Calculated properties

r²SCAN run on Al2 Ca1 Cu4 [I4/mmm, No. 139] finished: mean Bader charge (Ca) = 1.34 e, mean Bader charge (Cu) = -0.82 e, mean Bader charge (Al) = 0.97 e
r2SCAN+rVV10 run on Bi4 Ca1 La3 [Pm-3m, No. 221] finished: mean Bader charge (Ca) = 1.40 e, mean Bader charge (La) = 1.54 e, mean Bader charge (Bi) = -1.51 e
r2SCAN+rVV10 run on Cs2 Pa1 Sc2 Te6 [C2/m, No. 12] finished: mean Bader charge (Cs) = 0.78 e, mean Bader charge (Sc) = 1.71 e, mean Bader charge (Pa) = 1.92 e, mean Bader charge (Te) = -1.15 e
r2SCAN+rVV10 run on Sb1 Sn3 Te2 [I4mm, No. 107] finished: mean Bader charge (Sn) = 0.57 e, mean Bader charge (Sb) = -0.41 e, mean Bader charge (Te) = -0.64 e
r2SCAN+rVV10 run on Cd1 Rb2 S8 U3 [R3m, No. 160] finished: mean Bader charge (Rb) = 0.85 e, mean Bader charge (Cd) = 1.03 e, mean Bader charge (U) = 2.11 e, mean Bader charge (S) = -1.13 e
r²SCAN run on In1 S5 Sr2 Ti1 [Cmc2_1, No. 36] finished: mean Bader charge (Sr) = 1.56 e, mean Bader charge (In) = 1.32 e, mean Bader charge (Ti) = 1.70 e, mean Bader charge (S) = -1.23 e
r²SCAN run on Li1 Mn1 O6 Ru1 [C2, No. 5] finished: mean Bader charge (Li) = 0.92 e, mean Bader charge (Mn) = 2.00 e, mean Bader charge (Ru) = 2.32 e, mean Bader charge (O) = -0.87 e
r²SCAN run on Ag2 In1 Se4 Te1 [I-4m2, No. 119] finished: mean Bader charge (Ag) = 0.40 e, mean Bader charge (In) = 1.12 e, mean Bader charge (Te) = 0.60 e, mean Bader charge (Se) = -0.63 e